Computed values

DFT (r2SCAN) predicts that Sc₂AsTe in P6₃/mmc, No. 194 has a mean on-site force constant Φii of Sc of 108 N/m, a mean on-site force constant Φii of As of 149 N/m and a mean on-site force constant Φii of Te of 109 N/m.